compound; space group; theory; remark; unit cell volume (6 atoms) [Å³]
FePt4Pd; P4/mmm; r2SCAN meta-GGA; doubtful; 88.67